nickel trichloride (NiCl3) (R-3c)
functional: DFT-r2SCAN
unit cell volume (hexagonal axes): 466.0 Å³
number of atoms in the cell: 24

γ-gallium selenide
functional: r2SCAN+rVV10
unit cell volume (hexagonal axes, Z = 6): 295.2 Å³

Li4OBr2 (I4/mmm)
functional: DFT-HSE06
cell volume: 210.5 Å³
number of formula units Z: 2

NdPt2SiGe (I4mm)
functional: DFT-PBEsol
volume of the conventional unit cell: 178.8 Å³
number of formula units Z: 2

Y5Ge2Te2 (Cmce)
functional: r2SCAN+rVV10
volume of the conventional unit cell (Z = 4): 936.7 Å³

Ba2CeInSe5 (Cmc2_1)
functional: r2SCAN+rVV10
conventional cell volume (36 atoms): 1102 Å³

Co2Au4Al2Si (I4/mmm)
functional: DFT-r2SCAN
cell volume (18 atoms): 256.0 Å³

bcc niobium
functional: DFT-r2SCAN
cell volume V (2 atoms): 36.01 Å³
volume per atom: 18.00 Å³

Mg4GaPb (Imma)
functional: MACE-MPA-0 (machine-learned potential)
volume of the conventional unit cell (Z = 8): 1201 Å³
volume per atom: 25.02 Å³

Zr3RuGa3Ge2 (P-62m)
functional: DFT-r2SCAN
volume of the conventional unit cell (Z = 1): 155.9 Å³

Mn6BSiGe (P-6)
functional: DFT-PBEsol
cell volume: 96.72 Å³
number of atoms in the cell: 9

Ga7As4Sb3 (R3m)
functional: MACE-MPA-0 (machine-learned potential)
unit cell volume (hexagonal axes, 42 atoms): 1106 Å³